Computed values

Q: What does r2SCAN meta-GGA give for ordered Sn0.2Ge0.8 (space group No. 88)?
A: The volume of the unit cell (20 atoms) is 502.0 Å³ and the volume per atom is 25.10 Å³.